Computed values

Crystal & Space group & Theory & Remark & Result \\
\hline
ordered CdTe0.25Se0.5S0.25 & I-42m & HSE06+SOC & - & undoped conductivity over relaxation time (900 K) 0.00062 ×10¹⁸ per Ω m s \\
Pb6Se5 & C2/m & HSE06+SOC & - & undoped conductivity over relaxation time (third, 300 K) 33 ×10¹⁸ per Ω m s; undoped conductivity over relaxation time (third, 600 K) 39 ×10¹⁸ per Ω m s; undoped conductivity over relaxation time (third, 900 K) 45 ×10¹⁸ per Ω m s \\
HgSnS & P21/m & r2SCAN+SOC & The undoped crystal's own electrons and holes change the coefficient by 10 μV/K or more up to 10²⁰ per cm³ at 300 K, up to 10²⁰ at 600 K and up to 10²⁰ at 900 K, and the second set's often at heavier doping and lower temperature too. Those values hang on the overlap, and on giving electrons and holes the same relaxation time. r2SCAN can close a real gap. HSE06 gives these bands no gap & undoped conductivity over relaxation time (300 K) 14 ×10¹⁸ per Ω m s; undoped conductivity over relaxation time (600 K) 19 ×10¹⁸ per Ω m s; undoped conductivity over relaxation time (900 K) 26 ×10¹⁸ per Ω m s \\
HgIn4P4S & R3m & HSE06+SOC & - & undoped conductivity over relaxation time (a, 600 K) 4.3e-05 ×10¹⁸ per Ω m s; undoped conductivity over relaxation time (a, 900 K) 0.0034 ×10¹⁸ per Ω m s; undoped conductivity over relaxation time (c, 600 K) 4.3e-05 ×10¹⁸ per Ω m s; undoped conductivity over relaxation time (c, 900 K) 0.0035 ×10¹⁸ per Ω m s \\
As2Se2Te & R-3m & HSE06+SOC & - & undoped conductivity over relaxation time (a, 300 K) 0.00024 ×10¹⁸ per Ω m s; undoped conductivity over relaxation time (a, 600 K) 0.10 ×10¹⁸ per Ω m s; undoped conductivity over relaxation time (a, 900 K) 0.99 ×10¹⁸ per Ω m s; undoped conductivity over relaxation time (c, 300 K) 0.00015 ×10¹⁸ per Ω m s; undoped conductivity over relaxation time (c, 600 K) 0.057 ×10¹⁸ per Ω m s; undoped conductivity over relaxation time (c, 900 K) 0.53 ×10¹⁸ per Ω m s \\
As4CdIn4S & R3m & r2SCAN+SOC & The undoped crystal's own electrons and holes change the coefficient by 10 μV/K or more up to 10¹⁸ per cm³ at 300 K, up to 10¹⁹ at 600 K and up to 10²⁰ at 900 K, and the second set's often at heavier doping and lower temperature too. Those values, of which some even have their sign reversed, hang on the gap, and on giving electrons and holes the same relaxation time. r2SCAN usually makes a gap too narrow. HSE06 gives these bands a gap of 0.39 eV & undoped conductivity over relaxation time (a, 300 K) 0.14 ×10¹⁸ per Ω m s; undoped conductivity over relaxation time (a, 600 K) 0.70 ×10¹⁸ per Ω m s; undoped conductivity over relaxation time (a, 900 K) 1.5 ×10¹⁸ per Ω m s; undoped conductivity over relaxation time (c, 600 K) 0.42 ×10¹⁸ per Ω m s; undoped conductivity over relaxation time (c, 900 K) 0.99 ×10¹⁸ per Ω m s \\
AgBiO2 & P21/m & r2SCAN+SOC & - & undoped conductivity over relaxation time (best conducting, 900 K) 0.0014 ×10¹⁸ per Ω m s; undoped conductivity over relaxation time (second, 900 K) 0.0013 ×10¹⁸ per Ω m s; undoped conductivity over relaxation time (third, 900 K) 0.0010 ×10¹⁸ per Ω m s \\
nevskite (bismuth monoselenide) & P-3m1 & r2SCAN+SOC & The undoped crystal's own electrons and holes change the coefficient by 10 μV/K or more up to 10²⁰ per cm³ at 300 K, up to 10²⁰ at 600 K and up to 10²¹ at 900 K, and the second set's often at heavier doping and lower temperature too. Those values, of which some even have their sign reversed, hang on the overlap, and on giving electrons and holes the same relaxation time. r2SCAN can close a real gap. HSE06 gives these bands no gap & undoped conductivity over relaxation time (300 K) 7.1 ×10¹⁸ per Ω m s; undoped conductivity over relaxation time (600 K) 12 ×10¹⁸ per Ω m s; undoped conductivity over relaxation time (900 K) 16 ×10¹⁸ per Ω m s \\
NbO2 & P21/c & r2SCAN+SOC & The undoped crystal's own electrons and holes change the coefficient by 10 μV/K or more up to 10¹⁸ per cm³ at 300 K, up to 10²⁰ at 600 K and up to 10²¹ at 900 K, and the second set's often at heavier doping and lower temperature too. Those values, of which some even have their sign reversed, hang on the gap, and on giving electrons and holes the same relaxation time. r2SCAN usually makes a gap too narrow. HSE06 gives these bands a gap of 0.99 eV & undoped conductivity over relaxation time (third, 300 K) 0.0028 ×10¹⁸ per Ω m s; undoped conductivity over relaxation time (third, 600 K) 0.23 ×10¹⁸ per Ω m s; undoped conductivity over relaxation time (third, 900 K) 1.1 ×10¹⁸ per Ω m s \\
Cu2Se2SiTe2Zn & C2 & HSE06+SOC & - & undoped conductivity over relaxation time (600 K) 2e-05 ×10¹⁸ per Ω m s; undoped conductivity over relaxation time (900 K) 0.0025 ×10¹⁸ per Ω m s \\
zinc telluride & P6_422 & r2SCAN+SOC & The undoped crystal's own electrons and holes change the coefficient by 10 μV/K or more up to 10¹⁸ per cm³ at 900 K, and the second set's often at heavier doping and lower temperature too. Those values hang on the gap, and on giving electrons and holes the same relaxation time. r2SCAN usually makes a gap too narrow. HSE06 gives these bands a gap of 1.28 eV & undoped conductivity over relaxation time (600 K) 0.00070 ×10¹⁸ per Ω m s; undoped conductivity over relaxation time (900 K) 0.026 ×10¹⁸ per Ω m s \\
AsP3 & Cm & r2SCAN+SOC & The undoped crystal's own electrons and holes change the coefficient by 10 μV/K or more up to 10¹⁹ per cm³ at 300 K, up to 10²⁰ at 600 K and up to 10²⁰ at 900 K, and the second set's often at heavier doping and lower temperature too. Those values, of which some even have their sign reversed, hang on the gap, and on giving electrons and holes the same relaxation time. r2SCAN usually makes a gap too narrow. HSE06 gives these bands a gap of 0.55 eV & undoped conductivity over relaxation time (third, 300 K) 0.15 ×10¹⁸ per Ω m s; undoped conductivity over relaxation time (third, 600 K) 2.1 ×10¹⁸ per Ω m s; undoped conductivity over relaxation time (third, 900 K) 6.3 ×10¹⁸ per Ω m s \\